Q: What does r2SCAN+rVV10 give for TaNI [Pmmn, orthorhombic]?
A: The unit cell volume is 130.7 Å³, the number of formula units Z is 2 and the volume per atom is 21.78 Å³.

Task: estimate the MACE-MPA-0 (machine-learned potential) result for CuNaSe [Cmme, orthorhombic] (remark: doubtful: it relaxed to a cell whose proportions differ from the given one's by over 8%).
Answer: unit cell volume 305.0 Å³, number of atoms in the cell 12 and volume per atom 25.42 Å³

Q: What does r2SCAN give for GaCaAs [Cmcm, orthorhombic]?
A: The unit cell volume is 282.2 Å³ and the number of atoms in the cell is 12.

Q: What does r2SCAN give for Fe3Re [P6_3/mmc, hexagonal]?
A: The unit cell volume (8 atoms) is 88.36 Å³.

Q: What does PBE+D3(BJ) give for ZrSSe [P-6m2, hexagonal]?
A: The unit cell volume is 137.7 Å³, the number of atoms in the cell is 6 and the volume per atom is 22.95 Å³.

Task: estimate the PBE result for AlFeLa2O6 [P4/mmm, tetragonal].
Answer: unit cell volume 111.3 Å³ and number of atoms in the cell 10

Q: What does r2SCAN give for Mn2BaP2 [I4/mmm, tetragonal]?
A: The unit cell volume is 213.1 Å³, the number of atoms in the cell is 10 and the volume per atom is 21.31 Å³.

Q: What does PBE+U give for Hf2CoAgF11 [C2/m, monoclinic]?
A: The unit cell volume (Z = 2) is 452.1 Å³.

Q: What does r2SCAN+U give for Cs2NiF6 (caesium hexafluoronickelate(IV)) [Fm-3m, cubic]?
A: The unit cell volume (Z = 4) is 703.4 Å³.

Q: What does rev-vdW-DF2 give for Br [I4/m]?
A: The unit cell volume is 568.2 Å³ and the number of atoms in the cell is 16.

Q: What does RPBE give for CdSe (cadmium(II) selenide) [Fm-3m, cubic]?
A: The unit cell volume (Z = 4) is 199.2 Å³.

Q: What does r2SCAN give for Ga8Au3Y3 [Immm, orthorhombic]?
A: The unit cell volume (Z = 2) is 523.0 Å³.

Q: What does PET-OMAD-S (machine-learned potential) give for Au2CuPt2Ba [Cccm, orthorhombic]?
A: The unit cell volume is 464.5 Å³ and the number of atoms in the cell is 24.

Task: estimate the PBEsol result for SnS2 (tin(IV) sulfide) [Fd-3m, cubic].
Answer: unit cell volume (Z = 16) 1111 Å³

Task: estimate the r2SCAN result for CaIr2 [P63/mmc].
Answer: unit cell volume 212.3 Å³, number of atoms in the cell 12 and volume per atom 17.69 Å³

Q: What does PBEsol give for SnBaN2 [P4/nmm, tetragonal]?
A: The unit cell volume (8 atoms) is 140.5 Å³.

Task: estimate the MACE-MPA-0 (machine-learned potential) result for rock-salt InAs [Fm-3m].
Answer: unit cell volume 187.1 Å³ and number of formula units Z 4

Task: estimate the PBE result for IrCa3 [Pm-3m, cubic].
Answer: unit cell volume (Z = 1) 104.1 Å³ and volume per atom 26.02 Å³

Q: What does r2SCAN give for VCuCs2Te4 [Pca2_1, orthorhombic]?
A: The unit cell volume (32 atoms) is 1274 Å³ and the volume per atom is 39.82 Å³.

Q: What does PBEsol give for quartz-type germanium oxide?
A: The unit cell volume is 122.6 Å³ and the number of atoms in the cell is 9.

Task: estimate the r2SCAN result for WVO5 [I4mm, tetragonal].
Answer: unit cell volume 231.7 Å³, number of atoms in the cell 14 and volume per atom 16.55 Å³

Q: What does SevenNet-l3i5+D3(BJ) (machine-learned potential) give for Sr2OIBr [Ima2]?
A: The unit cell volume (Z = 4) is 586.3 Å³.

Task: estimate the LDA result for In2HgCu2Se3S2 [Cm, monoclinic].
Answer: unit cell volume (20 atoms) 460.2 Å³

Task: estimate the r2SCAN result for InNi2Ti2 [P4_2/mnm, tetragonal].
Answer: unit cell volume 294.4 Å³ and number of atoms in the cell 20

Q: What does r2SCAN+D4 give for HfMoO7Te [P-1, triclinic]?
A: The unit cell volume (20 atoms) is 335.8 Å³.

Q: What does r2SCAN give for SrAuSn3 [I4mm]?
A: The unit cell volume (10 atoms) is 277.9 Å³.

Q: What does r2SCAN give for Ga2AgLiSe4 [I-4, tetragonal]?
A: The unit cell volume (16 atoms) is 385.8 Å³.

Q: What does HSE03 give for MnCs2I5Br [I4mm, tetragonal]?
A: The unit cell volume (18 atoms) is 772.9 Å³.

Task: estimate the optB88-vdW result for Mo3W [Fm-3m, cubic].
Answer: unit cell volume 253.3 Å³ and number of formula units Z 4

Task: estimate the r2SCAN result for Al3Mn2Pa3 [C2/m, monoclinic].
Answer: unit cell volume (16 atoms) 307.4 Å³

Task: estimate the PBE result for cubic SrSnO3 [Pm-3m].
Answer: unit cell volume 70.94 Å³, number of atoms in the cell 5 and volume per atom 14.19 Å³

Q: What does PET-OMAD-S (machine-learned potential) give for Ge2SnS4 [C2/m, monoclinic]?
A: The unit cell volume (14 atoms) is 300.6 Å³.